Computed values

Q: What does HSE give for cubic RbBaSb (space group F-43m)?
A: The calculated E_g (direct) is 1.869 eV.

Task: estimate the r²SCAN result for triclinic AgAl6 (space group P-1).
Answer: free-carrier plasma energy without interband screening 9.70 eV, minimum Drude plasma frequency over polarization directions 9.07 eV, lowest-energy plasmon 15.57 eV, localised surface plasmon Q factor (−ε_1/ε_2) for 633 nm light 0.94, absorptance averaged over the solar spectrum in the opaque limit 14 % and fraction of daylight transmitted by a 10-nm-thick film 9 %

Q: What does r2SCAN with HSE06 band edges give for amorphous ZrO2 with a crystalline NbTaN2 overlayer (remark: a learned potential made the glass; doubtful)?
A: The p-type Schottky barrier is 3.229 eV.

Q: What does r2SCAN+rVV10 give for monoclinic C6H8N2O6 (space group C2/c)?
A: The n-type DOS effective mass is 7.4 m₀, the conduction band effective density of states N_c at 300 K is 5.1e+20 cm^-3, the energy difference between the first and second conduction bands is 0.00 eV, the effective mass of holes is 16 m₀, the valence-band density-of-states effective mass is 23 m₀ and the valence band effective density of states N_v at 300 K is 2.7e+21 cm^-3.

Task: estimate the r2SCAN+rVV10 result for orthorhombic Y2PtSb (space group Amm2).
Answer: avg. Im ε_inter for λ from 800 to 2500 nm 14

Q: What does r2SCAN+U+rVV10 give for NiMn5Br12 (space group C2/m)?
A: The hole mass m_h along the layers is 1.6 m₀, the valence-band density-of-states effective mass is 3.1 m₀, the valence band effective density of states N_v at 300 K is 1.4e+20 cm^-3, the spacing between the uppermost valence band and the next one of like spin is 0.00 eV and the E_VBM − E_VBM(opposite spin) is 0.26 eV.

Task: estimate the r²SCAN result for rhombohedral AgBiSe2(10-11) (a half layer of Ag termination above Se, from the bulk band edges).
Answer: VBM depth below vacuum 5.07 eV

Q: What does HSE give for tetragonal CaZnBiSb (space group I4/mmm) (-0.5% equibiaxial strain in (100))?
A: The calculated band-gap energy is 0.00 eV.

Task: estimate the vdW-DF2 result for the neutral Sb vacancy (site 1 of 6) in trigonal InGa5Sb6 (space group P3m1) (supercell size: 36 atoms, reference: pure elements) (remark: doubtful).
Answer: E_f 1.93 eV

Q: What does r2SCAN+rVV10 give for hexagonal CdS (space group P63mc)?
A: The K_0 is 63 GPa.
Measurements on CdS (wurtzite, P63mc) find a bulk modulus of 62 GPa (298 K).

Q: What does r²SCAN give for tetragonal Sc2MgTiO (space group P4/mmm)?
A: The free-carrier plasma energy without interband screening is 1.94 eV, the minimum Drude plasma frequency over polarization directions is 1.87 eV, the lowest-energy plasmon is 7.16 eV, the absorptance averaged over the solar spectrum in the opaque limit is 48 %, the fraction of daylight transmitted by a 10-nm-thick film is 32 % and the spectral width of the hyperbolic regime is 0.00 eV.

Task: estimate the GGA-PBEsol result for cubic ZrCu5 (space group F-43m).
Answer: shear elastic modulus 67 GPa and Young's modulus (Y) 177 GPa